With r2SCAN+U, we obtain for trigonal CaZnCoF6 (space group #163) (temperature: 300 K) a third-order force as a percentage of the second-order force for classical thermal displacements of 24, a 100 × τ_4ph⁻¹/τ_total⁻¹ for heat-carrying modes of 9 and a percentage of lattice thermal conductivity from wave-like tunnelling of 12.
Calculations on β-Y2NCl3 (space group C2/m) (at 300 K) with r²SCAN yield a third-order force as a percentage of the second-order force for classical thermal displacements of 16, a 100 × τ_4ph⁻¹/τ_total⁻¹ for heat-carrying modes of 6 and a percentage of lattice thermal conductivity from wave-like tunnelling of 4.
With r2SCAN+U, we obtain for CaCo(CO3)2 (space group R-3) (at 600 K) a third-order force as a percentage of the second-order force for classical thermal displacements of 18, a 100 × τ_4ph⁻¹/τ_total⁻¹ for heat-carrying modes of 20 and a percentage of lattice thermal conductivity from wave-like tunnelling of 19.
With r²SCAN, we obtain for rhombohedral Sn3W(PO4)6 (space group #146) (temperature: 300 K) a third-order force as a percentage of the second-order force for classical thermal displacements of 13.
With r²SCAN, we obtain for high-temperature monoclinic bismuth(III) phosphate (temperature: 300 K) a third-order force as a percentage of the second-order force for classical thermal displacements of 13, a 100 × τ_4ph⁻¹/τ_total⁻¹ for heat-carrying modes of 14 and a percentage of lattice thermal conductivity from wave-like tunnelling of 7.
Calculations on marokite (CaMn2O4) (temperature: 600 K) with r2SCAN+U yield a third-order force as a percentage of the second-order force for classical thermal displacements of 21, a 100 × τ_4ph⁻¹/τ_total⁻¹ for heat-carrying modes of 19 and a percentage of lattice thermal conductivity from wave-like tunnelling of 24.
With r²SCAN, we obtain for SrB12H12 (space group P31c) (at 600 K) a third-order force as a percentage of the second-order force for classical thermal displacements of 22.
Calculations on cubic Ba2GaSbO6 (space group #225) (temperature: 300 K) with r²SCAN yield a third-order force as a percentage of the second-order force for classical thermal displacements of 16, a 100 × τ_4ph⁻¹/τ_total⁻¹ for heat-carrying modes of 7 and a percentage of lattice thermal conductivity from wave-like tunnelling of 5.
Calculations on ZnAl2Se2S2 (space group C2) (at 600 K) with r²SCAN yield a third-order force as a percentage of the second-order force for classical thermal displacements of 24, a 100 × τ_4ph⁻¹/τ_total⁻¹ for heat-carrying modes of 12 and a percentage of lattice thermal conductivity from wave-like tunnelling of 2.
Calculations on monoclinic TeS2 (tellurium disulfide) (space group #5) (temperature: 300 K) with r2SCAN+rVV10 yield a third-order force as a percentage of the second-order force for classical thermal displacements of 20, a 100 × τ_4ph⁻¹/τ_total⁻¹ for heat-carrying modes of 11 and a percentage of lattice thermal conductivity from wave-like tunnelling of 2.
With r²SCAN, we obtain for orthorhombic HfO2 (hafnium dioxide) (space group #61) (temperature: 600 K) a third-order force as a percentage of the second-order force for classical thermal displacements of 17, a 100 × τ_4ph⁻¹/τ_total⁻¹ for heat-carrying modes of 6 and a percentage of lattice thermal conductivity from wave-like tunnelling of 14.
Calculations on WC-type niobium mononitride (space group #187) (temperature: 300 K) with r²SCAN yield a third-order force as a percentage of the second-order force for classical thermal displacements of 9, a 100 × τ_4ph⁻¹/τ_total⁻¹ for heat-carrying modes of 2 and a percentage of lattice thermal conductivity from wave-like tunnelling of 0.00.
With r2SCAN+U, we obtain for spinel cobalt chromite (space group #227) (temperature: 300 K) a third-order force as a percentage of the second-order force for classical thermal displacements of 14, a 100 × τ_4ph⁻¹/τ_total⁻¹ for heat-carrying modes of 4 and a percentage of lattice thermal conductivity from wave-like tunnelling of 1.
With r²SCAN, we obtain for hexagonal Sr3(BO3)P (space group #194) (temperature: 300 K) a third-order force as a percentage of the second-order force for classical thermal displacements of 14, a 100 × τ_4ph⁻¹/τ_total⁻¹ for heat-carrying modes of 7 and a percentage of lattice thermal conductivity from wave-like tunnelling of 6.
Calculations on rhombohedral Zn2CrV3O8 (space group #148) (temperature: 300 K) with r2SCAN+U yield a third-order force as a percentage of the second-order force for classical thermal displacements of 16, a 100 × τ_4ph⁻¹/τ_total⁻¹ for heat-carrying modes of 4 and a percentage of lattice thermal conductivity from wave-like tunnelling of 1.
Calculations on triclinic Tb2Co(SO4)2(TeO3)2 (space group #2) (temperature: 300 K) with r2SCAN+U yield a third-order force as a percentage of the second-order force for classical thermal displacements of 14.